Computed values

MnOCl (space group P21/m); r2SCAN+rVV10; E_exf per unit area 14.9 meV/Å^2
YCCl (space group #12); r2SCAN+rVV10; E_exf per unit area 13.5 meV/Å^2
LiAg₂TaTe₄ (space group #23); r2SCAN+rVV10; E_exf per unit area 18.7 meV/Å^2
magnesium selenite (MgSeO₃) (space group #148); vdW-DF3-opt2; E_exf per unit area 16.5 meV/Å^2
ThSn2O4 (space group I4/mmm); vdW-DF-cx; E_exf per unit area 32.4 meV/Å^2
niobium oxydibromide (NbOBr₂) (space group #5); r2SCAN+rVV10; E_exf per unit area 14.7 meV/Å^2
orthorhombic palladium disulfide; r2SCAN+rVV10; E_exf per unit area 26.3 meV/Å^2
tritin tetraoxide (Sn₃O₄) (space group #12); r2SCAN+rVV10; E_exf per unit area 24.5 meV/Å^2